First-principles data

With r²SCAN, we obtain for Ta5N8F (space group C2/m) a total spin moment of 0.00 μB per formula unit.
With r²SCAN, we obtain for Be2PO4F (space group P2_1, no. 4) a net moment per formula unit of 0.00 μB.
Calculations on Be2(BO3)F (space group R32) with r²SCAN yield a total spin moment of 0.00 μB per formula unit.
With HSE, we obtain for β-MnNi a total spin moment per formula unit of 5.0 μB.
Calculations on GaFeMn (space group Pnma, no. 62) with r²SCAN yield a magnetic moment of 5.75 μB per formula unit.
With r²SCAN, we obtain for Al2BaC2 (space group Amm2, no. 38) a magnetic moment of 0.00 μB/formula unit.
With r²SCAN, we obtain for Sc2TaCo5B2 (space group P4/mbm) (remark: the magnetic order is undecided) a magnetic moment of 1.14 μB per formula unit.
Calculations on inverse Heusler GaCoTi2 with LDA yield a total spin moment per formula unit of 1.97 μB.
With r²SCAN, we obtain for Ga6V5Ta5 (space group Pm, no. 6) a magnetic moment per formula unit of 0.00 μB.
With r²SCAN, we obtain for Ag3Ti2 (space group P4/nmm, no. 129) (remark: other calculations of this phase find no net moment) a net magnetic moment of 0.72 μB per formula unit.
With r²SCAN, we obtain for IrHfAg2O5 (space group P1, no. 1) (remark: the magnetic order is undecided) a magnetic moment of 0.48 μB per formula unit.
Calculations on BaAlGeH (space group Cc) with HSE yield a net magnetic moment of 0.00 μB per formula unit.
Calculations on AgSmGe (space group P-62m, no. 189) with GGA-PBE (remark: 4f moments left out) yield a total magnetic moment of 0.00 μB/formula unit.
Calculations on V3Co4Zn (space group P4/mmm) with r²SCAN yield a magnetic moment per formula unit of 4.99 μB.
Calculations on Hf2Se (space group P63/mmc) with r2SCAN+rVV10 yield a net moment per formula unit of 0.00 μB.
Calculations on Na5Sb (space group Pmmn, no. 59) with r²SCAN yield a total spin moment of 0.00 μB/formula unit.
Calculations on spinel V2MnO4 with PBE0 yield a magnetic moment of 3.00 μB/formula unit.
With r²SCAN, we obtain for Ni6Cs4BC27Te8 (space group Pm, no. 6) a total spin moment of 0.00 μB/formula unit.
Calculations on In2NiCaO5 (space group Pbam, no. 55) with r2SCAN+U (remark: the magnetic order is undecided) yield a total magnetic moment of 0.00 μB per formula unit.
With HSE, we obtain for AlLiS2 (space group Pna2_1, no. 33) a total spin moment of 0.00 μB/formula unit.
Calculations on Al3NiTi2 (space group P6_3/mmc, no. 194) with r²SCAN yield a magnetic moment of 2.55 μB per formula unit.
With r²SCAN, we obtain for Ti3Ta5Ir8Cu3Si8 (space group Amm2) a net magnetic moment of 0.00 μB/formula unit.
With r2SCAN+U, we obtain for NpLi2KBr6 (space group R3, no. 146) a total spin moment of 4.0 μB per formula unit.
With r²SCAN, we obtain for HfIr2 (space group Pnma) a magnetic moment of 0.00 μB/formula unit.